With r²SCAN, we obtain for Cd2SSe3Sn (Cm) (ordered, space group Cm, 50% unlike pairs) an electron band mass of 0.14 mₑ. Calculations on GaIn5P6 (P3m1) with GGA-PBEsol yield a frequency of the lowest Γ-point optical mode (negative values denote imaginary frequencies) of 34.80 cm^-1, a mean κ_lat (T = 300 K) of 35.19 W m⁻¹ K⁻¹, a κ_lat ⊥ c at 300 K of 37.38 W m⁻¹ K⁻¹ and a lattice thermal conductivity (κ_xx + κ_yy + κ_zz)/3 at 300 K with one isotope per element of 35.55 W m⁻¹ K⁻¹. With r²SCAN, we obtain for Ge5Mn12 (I4/m) a modulus of rigidity (G) of 44 GPa and a Young's modulus (Y) of 110 GPa. Calculations on Ti6GeSb2 (P-62m) with r²SCAN yield a spectral width of the hyperbolic regime of 0.00 eV and a ⟨ε_2^inter⟩ (800–2500 nm) of 43. With r²SCAN, we obtain for PbPd2Sr2 (C2/c) a N(E_F) of 0.63 per eV per atom. With GGA-PBEsol, we obtain for Cu3Nb (P4/nmm) (using the NbAu3 cell parameters) a frequency of the lowest Γ-point optical mode (negative values denote imaginary frequencies) of 41.38 cm^-1. Calculations on AlB2LuO6 (R-3) with r2SCANh yield a theoretical minimum direct energy gap of 7.556 eV. With r²SCAN, we obtain for HfLaN4Y2 (P2/m) an absorptive part of the interband relative permittivity at 3 eV of 3.9 and an absorptive part of the interband relative permittivity at 5 eV of 5.0. Calculations on NiPtV6 (Pm-3) with HSE (remark: without LO-TO splitting) yield a top zone-centre optical mode of 295 cm^-1. With r²SCAN, we obtain for InMg2Sr (P4/nmm) a formation energy per atom of -0.24 eV per atom. With r2SCAN+U+rVV10, we obtain for Ag5Br8Ni (Immm) an average net Bader charge per Ag atom of 0.56 e, an average net Bader charge per Ni atom of 1.03 e and an average net Bader charge per Br atom of -0.48 e. With r²SCAN, we obtain for Ag25Bi3O18 (P-3) an elastic stiffness C15 of -0.5 GPa. Calculations on Cr6GaSi (Pm-3) with r²SCAN (remark: With all its spins parallel, the crystal lies 53 meV per spin above this order in r2SCAN, which is far less than in the model. So its spins don't follow the model, and none of these values can be relied on) yield an average spin moment per Cr atom including induced moments of 1.91 μB. Calculations on NiRhZnIn (Pmmm) with r²SCAN yield an abs(C_Q) for In of 95.3 MHz and an In NQR frequency ν_NQR (highest line) of 15.9 MHz. With DFT-LDA, we obtain for a (110)-oriented Cu2PdPt surface (Fm-3m) (film 10.5 angstroms in thickness) a N(E) within ~0.2 eV of E_F of 1.306 states/eV per atom. Calculations on electrons in ZnIr2S4 (Fd-3m) with r2SCAN + SOC (remark: The undoped crystal's own electrons and holes change the coefficient by 10 μV/K or more up to 10¹⁸ per cm³ at 900 K, and the second set's often at heavier doping and lower temperature too. Those values hang on the gap, and on giving electrons and holes the same relaxation time. r2SCAN usually makes a gap too narrow. HSE06 gives these bands a gap of 2.13 eV) yield a Seebeck coefficient at 900 K and a carrier concentration of 1e+18 cm⁻³ of -724 μV K⁻¹, a Seebeck coefficient at 900 K and a carrier concentration of 1e+19 cm⁻³ of -556 μV K⁻¹, a Seebeck coefficient at 900 K and a carrier concentration of 1e+20 cm⁻³ of -360 μV K⁻¹ and a Seebeck coefficient at 900 K and a carrier concentration of 1e+21 cm⁻³ of -178 μV K⁻¹. Calculations on a neutral Ga vacancy in Zn2Ga2Al3 (P-1) (28-atom cell, from the pure elements) with r²SCAN yield an E_f of 0.12 eV. Calculations on ordered Sc0.4In0.2Al0.4N (R3m) with GGA-PBEsol yield a frequency of the lowest Γ-point optical mode (negative values denote imaginary frequencies) of 104.7 cm^-1, a mean electronic dielectric constant ε_∞ of 8.388 and a n_∞ (orientational average) of 2.896. Calculations on ScHf3Ni4 (Pm) with r²SCAN yield an unscreened plasma energy of the conduction electrons of 3.13 eV, an unscreened plasma energy (minimum over polarisation directions) of 2.99 eV, a lowest plasmon frequency of 16.11 eV, an absorptance averaged over the solar spectrum in the opaque limit of 42 %, a T_vis of a 10 nm film of 23 % and a spectral width of the hyperbolic regime of 0.00 eV. Calculations on AgRuO4F (C2/m) with r²SCAN yield a V_zz at the Ag nucleus of 4.68 ×10²¹ V/m², an EFG asymmetry (Ag) of 0.26, a V_zz at the Ru nucleus of -4.89 ×10²¹ V/m², an EFG asymmetry (Ru) of 0.02, an abs(C_Q) for Ru of 54.3 MHz and a Ru NQR frequency ν_NQR (highest line) of 16.3 MHz. With rev-vdW-DF2, we obtain for a sheet of SiTeZr (P4/nmm) (number of layers: 1) an E_vac − E_F of 4.94 eV. With r²SCAN, we obtain for Ti3SnB (P63/mmc) an average volume of titanium atoms by Bader partitioning of 11.6 Å3, an average volume of tin atoms by Bader partitioning of 29.5 Å3 and an average volume of boron atoms by Bader partitioning of 13.4 Å3. Calculations on Br2Cl4NpRb2 (I4/mmm) with r2SCAN+U yield a net magnetization of 0.00 μB/atom. With r²SCAN, we obtain for LaCu2GaSi (P4/nmm) a reflectance (λ = 450 nm) of 44 %, a reflectance (λ = 550 nm) of 46 %, a reflectance (λ = 633 nm) of 49 % and a reflectance (λ = 650 nm) of 48 %. Calculations on a (20-1)-oriented Ga4O8Si surface (C2/m) with r²SCAN yield a surface energy γ of 0.97 J m⁻². Calculations on Na2SbTe4Tm (P2/m) with r2SCAN+rVV10 shifted to the HSE06 gap (remark: 4f levels left out) yield a theoretical absorption onset energy minus bandgap of 0.43 eV, a lowest photon energy with direct absorption coefficient α_dir ≥ 10 μm⁻¹ of 2.17 eV, a coefficient of direct absorption for 589 nm light of 6.4 per μm and an ideal solar cell efficiency η (thickness L = 0.5 μm, direct absorption) of 19.7 %. Calculations on CS2 (Pnma) with r2SCAN0 yield a theoretical minimum direct energy gap of 5.220 eV. With HSE, we obtain for AcCeRb2Te4 (P2/m) a theoretical smallest direct gap of 2.40 eV. With HSE, we obtain for BaSc2FeO6 (R-3) a ρ of 4.774 g/cm³, an average nearest-neighbor distance of 2.009 angstrom, a lattice parameter along the a axis of 5.721 angstrom, a c-axis lattice parameter of 13.96 angstrom and a ⟨d⟩ from the Ba site to its 6 NNs of 2.678 angstrom. With r2SCAN+U, we obtain for Mo2NiO8Tl (P-3m1) a Tl spin moment magnitude (with SOC) of 0.20 μB and a Ni spin moment magnitude (with SOC) of 1.73 μB. With HSE, we obtain for MnSe (P63mc) a maximum local magnetic moment of 4.41 μB, a saturation magnetization of 0.00 T and an energy of the lowest non-ferromagnetic order relative to the ferromagnetic state of -75 meV per magnetic atom. Calculations on a largely disordered MgNi electrode on a-ZrO2, interfacial oxygen 2 nm⁻² with r²SCAN (remark: a learned potential made the glass; this method failed its lab check) yield an effective work function of 3.657 eV.